We ran r2SCAN on monoclinic LiNi6Ga5O16 (C2) and found that its ρ is 5.81 g/cm³, its energy relative to the most stable decomposition products is 24 meV atom⁻¹ and its crystal binding energy relative to isolated atoms is 4.80 eV per atom.
When orthorhombic gold difluoride (Immm) (T = 300 K) is calculated with r²SCAN+rVV10, the κL ∥ a (within one 100 nm grain) is 16 W m⁻¹ K⁻¹, the grain-interior phonon thermal conductivity parallel to b at 100 nm grain size is 1.2 W m⁻¹ K⁻¹ and the grain-interior phonon thermal conductivity parallel to c at 100 nm grain size is 1.6 W m⁻¹ K⁻¹.
We ran r2SCAN on orthorhombic Ag2HgGeO4 (001) (Fmm2) (terminated by a half-occupied layer of Ag, with 2 O beneath) and found that its mean surface energy γ is 0.83 J m⁻² and its isotropic part of the mean tensile surface stress is -1.2 N/m.
We ran r2SCAN on tetragonal Zr3SiO8 (I-42m) and found that its vibrational free energy F_vib at T = 50 K is 79 meV atom⁻¹, its vibrational free energy F_vib at T = 100 K is 78 meV atom⁻¹, its vibrational free energy F_vib at T = 200 K is 71 meV atom⁻¹, its vibrational free energy F_vib at T = 298 K is 58 meV atom⁻¹, its vibrational free energy F_vib at T = 600 K is -16 meV atom⁻¹ and its vibrational free energy F_vib at T = 1000 K is -167 meV atom⁻¹.
We ran r²SCAN with HSE06 band edges on V_Se in cubic Zn4SeS3 (P-43m) and found that its PL FWHM (300 K, hole capture, initial charge +1) is 0.56 eV.
When monoclinic BaB2O3(OH)2 (P2/c) is calculated with r²SCAN shifted to the HSE06 gap, the direct absorption edge (α = 1 μm⁻¹) is 7.64 eV, the theoretical absorption onset relative to the band gap is 0.94 eV, the direct absorption edge (α = 10 μm⁻¹) is 8.23 eV, the linear absorption coefficient (direct transitions, 589 nm) is 0.00 per μm and the theoretical maximum power conversion efficiency of a 0.5 μm thick solar cell from direct absorption is 0.0 %.
We ran r²SCAN+rVV10 on orthorhombic Tl4BrCl3 (Pmmm) and found that its n(Tl 6s) per atom summed over filled states is 1.9, its centroid of the occupied Tl 6s PDOS (E_VBM = 0) is -3.79 eV, its n(Tl 6p) per atom summed over filled states is 0.8, its n(Br 4p) per atom summed over filled states is 5.3, its centroid of the occupied Br 4p PDOS (E_VBM = 0) is -1.82 eV and its n(Cl 3p) per atom summed over filled states is 5.4.
When orthorhombic CaPdZn2Ga (Imm2) is calculated with r2SCAN, the formation energy from the elements is -0.48 eV per atom.
When orthorhombic SrZnF4 (Cmcm) is calculated with r2SCAN (remark: doubtful), the hole effective mass (harmonic mean over directions) is 2.645 mₑ.
We ran PBEsol on rhombohedral Be2Cd3S3Se2 (R3m) and found that its lowest optical phonon frequency at Γ (imaginary shown as negative) is 21.89 cm⁻¹.
We ran r²SCAN+U+rVV10 on Rb2VBr6 (Immm) and found that its effective mass of electrons is 1.60 mₑ.
When tetragonal Na2ReF6 (P42/mnm) is calculated with r2SCAN, the n(Re 5d) per atom summed over filled states is 4.3, the centroid of the occupied Re 5d PDOS (E_VBM = 0) is -3.50 eV, the n(F 2p) per atom summed over filled states is 5.6 and the centroid of the occupied F 2p PDOS (E_VBM = 0) is -5.15 eV.
We ran r2SCAN on tetragonal Rh8Zn (I4/mmm) and found that its logarithmic volume derivative of the magnetic moment is 4.16 and its bulk modulus is 245 GPa.
When V_Sn in tetragonal Ag2BeSnS4 (I-4) is calculated with HSE06 (remark: further charges may be stable), the (+/2+) thermodynamic transition level above the valence band edge is 0.57 eV, the (+/2+) thermodynamic transition level below the conduction band edge is 1.51 eV, the (0/+) thermodynamic transition level above the valence band edge is 1.11 eV, the (0/+) thermodynamic transition level below the conduction band edge is 0.97 eV, the (2-/0) thermodynamic transition level above the valence band edge is 1.31 eV and the (2-/0) thermodynamic transition level below the conduction band edge is 0.77 eV.
We ran r2SCAN on hexagonal Ti16B31C (P-6m2) and found that its mean atomic volume is 8.5 Å3/atom.
When Tm6RuZn5 (Cmmm) is calculated with r²SCAN with the coupling to phonons, the r2SCAN Sommerfeld coefficient is 19.66 mJ/(mol K²).
When neutral V_Ag in orthorhombic Ag2PdO2 (Immm) (silver-rich environment) is calculated with r2SCAN, the unrelaxed defect formation energy is 0.61 eV.
When Co5Ga (C2/m) is calculated with r2SCAN, the magnetisation μ0M is 1.46 T and the P(EF) is -58 %.
When rhombohedral NaLiMn2F6 (R3) is calculated with r²SCAN+U shifted to the HSE06 gap, the n∞ is 1.45, the electronic dielectric constant is 2.11, the refractive index at a wavelength of 589 nm is 1.46, the zero-frequency electronic birefringence Δn(0) is 0.004, the birefringence (λ = 589 nm) is 0.004 and the Abbe number is 73.
We ran r²SCAN+U on triclinic NdVO3 (P-1) and found that its single-crystal elastic constant C11 is 303 GPa, its single-crystal elastic constant C12 is 155 GPa, its single-crystal elastic constant C13 is 128 GPa, its single-crystal elastic constant C22 is 252 GPa, its single-crystal elastic constant C23 is 126 GPa and its single-crystal elastic constant C33 is 307 GPa.
We ran r2SCAN on LaBS3O12 (C2/c) and found that its ΔE_hull is 0.0 meV atom⁻¹, its crystal binding energy relative to isolated atoms is 5.13 eV per atom and its ρ is 3.17 g/cm³.
We ran revTPSS on hexagonal Y2CN2O2 (P63/mmc) and found that its theoretical smallest direct gap is 4.181 eV.
We ran M06-2X on orthorhombic AlBP2 (Pmn21) and found that its theoretical band gap is 3.45 eV.
When monoclinic Zr2Mn2C3 (C2/m) is calculated with r2SCAN, the net magnetic moment μ is 0.00 μB/atom.